Simulation summary

eta-Mn3N2 / r²SCAN+DMFT at 600 K / fraction of states at the poorer edge of the gap from a single magnetic species in dynamical mean-field theory: 0.00 % / site-averaged persistent magnetic moment μ_Mn in DMFT: 3.58 μ_B